Simulation summary

| crystal | space group | theory | result |
|---|---|---|---|
| MnCu4Zn | C2/m | r2SCAN | mean Bader basin volume V_Bader of Mn 11.4 Å³; mean Bader basin volume V_Bader of Cu 12.6 Å³; mean Bader basin volume V_Bader of Zn 12.2 Å³ |
| YScPt₂ | P2₁/m | r2SCAN | plasma energy 4.33 eV; rms band velocity at the Fermi level 5.14 ×10⁵ m/s; λ × ρ0 13.9 ×10⁻¹⁶ Ω m²; minimum plasma frequency 3.71 eV; plasma frequency along the direction where it is highest 5.07 eV; ρ0λ along the best axis 10.7 ×10⁻¹⁶ Ω m² |
| Na₂GeOS₂ | Cmc2₁ | r2SCAN | formation energy relative to the convex hull 0.0 meV atom⁻¹; cohesive energy Ec 3.80 eV atom⁻¹; density 2.64 g/cc |
| SrCa₂In₂As₄ | C2/m | HSE06 | average distance d_avg from Sr to the 5 nearest atoms 3.174 Å; average distance d_avg from Ca to the 5 nearest atoms 3.014 Å |
| Ta4BTe4 | Pbam | r²SCAN+rVV10 | total DOS at the Fermi energy calculated with SOC 0.40 per eV per atom |
| La₈AuGa₂ | C2/m | r2SCAN | total DOS at the Fermi energy calculated with SOC 0.87 per eV per atom |
| CoMnCr₂Se₆ | R3 | r2SCAN | single-crystal elastic constant C15 -0.9 GPa |
| WPtNi | I4mm | MACE-MPA-0 (machine-learned potential) | second-order elastic constant C44 116.4 GPa; Voigt-Reuss-Hill Poisson ratio ν_VRH 0.333; polycrystalline longitudinal sound velocity 4.607 km s⁻¹; polycrystalline shear wave velocity 2.304 km s⁻¹; Debye characteristic temperature from elastic data 318.6 K |